DFT results

With DFT (r2SCAN), we obtain for Au5Pd6Ti (Cmmm, no. 65) an energy above hull (E_hull) of 0.0 meV per atom, a cohesive energy of 4.17 eV per atom, a Fermi-level density of states of 0.39 per eV per atom, an unrenormalized Sommerfeld coefficient γ0 of 11.2 mJ/(mol K²), a D_calc of 14.52 g/cm3 and a formation enthalpy with spin-orbit coupling of -0.316 eV per atom.

Calculations on BiBa2Sb2 (Immm, no. 71) with r2SCAN+rVV10 yield an energy above hull (E_hull) of 0.0 meV per atom, a cohesive energy of 3.54 eV per atom, a Fermi-level density of states of 0.43 per eV per atom, an unrenormalized Sommerfeld coefficient γ0 of 5.00 mJ/(mol K²), a D_calc of 6.60 g/cm3 and a formation enthalpy with spin-orbit coupling of -1.031 eV per atom.

With DFT (r2SCAN), we obtain for Al5NiLa (P4/mmm, no. 123) an energy above hull (E_hull) of 131 meV per atom, a cohesive energy of 4.17 eV per atom, a Fermi-level density of states of 0.37 per eV per atom, an unrenormalized Sommerfeld coefficient γ0 of 6.09 mJ/(mol K²) and a D_calc of 4.26 g/cm3.

With DFT (r2SCAN), we obtain for Mn2ZrC2 (P-3m1, no. 164) an energy above hull (E_hull) of 80 meV per atom, a cohesive energy of 5.84 eV per atom, a Fermi-level density of states of 0.37 per eV per atom, an unrenormalized Sommerfeld coefficient γ0 of 4.40 mJ/(mol K²) and a D_calc of 6.87 g/cm3.

With r2SCAN+rVV10, we obtain for La3PSe2 (C2/m, no. 12) an energy above hull (E_hull) of 0.0 meV per atom, a cohesive energy of 5.79 eV per atom, a Fermi-level density of states of 0.42 per eV per atom, an unrenormalized Sommerfeld coefficient γ0 of 5.94 mJ/(mol K²) and a D_calc of 6.00 g/cm3.

Calculations on Sn2Fe3Ti2 (R3m, no. 160) with DFT (r2SCAN) yield an energy above hull (E_hull) of 85 meV per atom, a cohesive energy of 4.39 eV per atom, a Fermi-level density of states of 0.70 per eV per atom, an unrenormalized Sommerfeld coefficient γ0 of 11.55 mJ/(mol K²), a D_calc of 7.26 g/cm3 and a formation enthalpy with spin-orbit coupling of -0.125 eV per atom.

Calculations on AlPd2La5 (I4/mcm, no. 140) with DFT (r2SCAN) yield an energy above hull (E_hull) of 34 meV per atom, a cohesive energy of 4.45 eV per atom, a Fermi-level density of states of 0.62 per eV per atom, an unrenormalized Sommerfeld coefficient γ0 of 11.68 mJ/(mol K²) and a D_calc of 6.68 g/cm3.

With DFT (r2SCAN), we obtain for AlTi4C2Se (P-6m2, no. 187) an energy above hull (E_hull) of 26 meV per atom, a cohesive energy of 5.99 eV per atom, a Fermi-level density of states of 0.23 per eV per atom, an unrenormalized Sommerfeld coefficient γ0 of 4.40 mJ/(mol K²) and a D_calc of 4.88 g/cm3.